Computed values

| formula | symmetry | method | result |
|---|---|---|---|
| Cr₅B₃ | I4/mcm | GGA-PBE | cell volume (Z = 4) 293.8 Å³; volume per atom 9.180 Å³ |
| La3Ru8B6 | Fmmm | r²SCAN | cell volume 954.0 Å³; number of formula units Z 4 |
| Mg8Ni3Mn2O13 | Cm | r2SCAN+U | cell volume 495.0 Å³; number of atoms in the cell 52 |
| Ag₃AsSe₄ | Pmn2₁ | GGA-PBEsol | cell volume 387.3 Å³; number of atoms in the cell 16 |
| HfIrPtNi | Pmmm | r²SCAN | cell volume 59.21 Å³; number of atoms in the cell 4 |
| BIBO (BiB₃O₆) | - | r²SCAN | cell volume 227.4 Å³; number of formula units Z 2; volume per atom 11.37 Å³ |
| CsAgBr₃ | Pm3̄m | r²SCAN | cell volume (Z = 1) 159.1 Å³; volume per atom 31.82 Å³ |
| ScSCl | Pmmn | r2SCAN+rVV10 | cell volume (6 atoms) 137.7 Å³ |
| SrMg2P2 | P-3m1 | r2SCANh | cell volume (5 atoms) 116.0 Å³ |
| Pd3Au2In2 | R-3m | r²SCAN | cell volume (hexagonal axes, Z = 3) 367.3 Å³ |
| rhombohedral BaBiO₃ | - | MACE-MPA-0 (machine-learned potential) | cell volume (hexagonal axes, Z = 6) 515.7 Å³; volume per atom 17.19 Å³ |
| BaZrSn₂O₆ | P4mm | MACE-MPA-0 (machine-learned potential) | cell volume 150.7 Å³; number of atoms in the cell 10 |
| Pt₃Au₂Ga₆Al₄ | R3̄m | r²SCAN | cell volume (hexagonal axes) 803.3 Å³; number of atoms in the cell 45 |
| Pt₃PdNi₂Si₆ | Pmm2 | r²SCAN | cell volume (12 atoms) 162.1 Å³; volume per atom 13.51 Å³ |
| Zr3Se5Te | P3m1 | PBE+D3(BJ) | cell volume (Z = 1) 223.3 Å³ |
| Pd₃In₄ | I4/mmm | DFT-LDA | cell volume 248.0 Å³; number of formula units Z 2 |
| Sr₂PdAgN | P4/mmm | HSE | cell volume 113.2 Å³; number of formula units Z 1 |
| CaGa2Al2 | C2/m | SevenNet-l3i5 (machine-learned potential) | cell volume (20 atoms) 419.9 Å³; volume per atom 21.00 Å³ |
| KFeO₂ | Pbca | GGA-PBEsol | cell volume (64 atoms) 965.1 Å³ |
| BaHgOsO₆ | C2 | r²SCAN | cell volume 312.5 Å³; number of atoms in the cell 18 |
| Sr2ScAg4Ge3 | P-4m2 | r²SCAN | cell volume (Z = 1) 223.2 Å³ |
| HfPtTe₄ | P2/m | PBE+D3(BJ) | cell volume 160.8 Å³; number of formula units Z 1; volume per atom 26.81 Å³ |
| CaGaAlTe₄ | I4̄ | r2SCAN+rVV10 | cell volume 465.1 Å³; number of atoms in the cell 14 |
| PdGe₂ | Pnnm | HSE | cell volume 104.9 Å³; number of atoms in the cell 6; volume per atom 17.48 Å³ |
| MoCr₃H₄ | P6₃/mmc | r²SCAN | cell volume 127.7 Å³; number of formula units Z 2; volume per atom 7.980 Å³ |
| CuFe₂Co₂Ni₇ | P4̄m2 | EAM (force field) | cell volume 133.7 Å³; number of atoms in the cell 12 |
| Pt5InAs | P4/mmm | AM05 | cell volume (Z = 1) 112.5 Å³; volume per atom 16.07 Å³ |
| Mg2Cu3Ga | R-3m | r²SCAN | cell volume (hexagonal axes) 260.8 Å³; number of atoms in the cell 18; volume per atom 14.49 Å³ |
| Ba₃MnBi₂O₉ | P3̄m1 | HSE | cell volume (15 atoms) 220.0 Å³ |
| ZnMnIn₄Se₈ | P4̄ | r2SCAN+rVV10 | cell volume (Z = 1) 380.9 Å³ |
| Ti₄CrN₄ | I4/m | CHGNet 0.3.0 (machine-learned potential) | cell volume (18 atoms) 185.8 Å³; volume per atom 10.32 Å³ |
| CaLaZnCu | P3m1 | HSE | cell volume (4 atoms) 108.6 Å³ |